Simulation summary

Zn$_7$S$_4$Se$_3$ (space group R3m) / PET-OMat-S (machine-learned potential) / volume of the conventional unit cell (hexagonal axes) 909.2 Å³ / number of atoms in the cell 42
CoNiAgO$_4$ (space group P2/m) / DFT-r2SCAN / volume of the conventional unit cell (7 atoms) 82.18 Å³
Mg5SeS4 (space group R3m) / HSE06+D3 / volume of the conventional unit cell (hexagonal axes) 519.0 Å³ / number of formula units Z 3
Fe3S2Br5 (space group Imm2) / r²SCAN+U+rVV10 / volume of the conventional unit cell 606.6 Å³ / number of atoms in the cell 20 / volume per atom 30.33 Å³
MnGeO$_2$ (space group P4mm) / rev-vdW-DF2 / volume of the conventional unit cell (4 atoms) 54.57 Å³
Ta$_2$Zr$_5$B$_{13}$ (space group P$\bar{6}$m2) / DFT-PBE / volume of the conventional unit cell 207.4 Å³ / number of atoms in the cell 20
BaPdInGa (space group R3m) / r²SCAN+SOC / volume of the conventional unit cell (hexagonal axes, Z = 3) 323.5 Å³
W$_3$Ge$_5$As (space group C2) / DFT-HSE06 / volume of the conventional unit cell (Z = 2) 272.5 Å³ / volume per atom 15.14 Å³
ordered K$_{0.2}$Na$_{0.8}$F (space group R$\bar{3}$m) / r²SCAN+U / volume of the conventional unit cell (hexagonal axes) 399.0 Å³ / number of atoms in the cell 30
ZnCd4S3Te2 (space group P1) / Stillinger-Weber (force field) / volume of the conventional unit cell 270.5 Å³ / number of formula units Z 1
GaP / DFT-PBEsol / volume of the conventional unit cell (Z = 4) 160.7 Å³ / volume per atom 20.09 Å³
InTiSb (space group P4/nmm) / DFT (LDA) / volume of the conventional unit cell 123.5 Å³ / number of atoms in the cell 6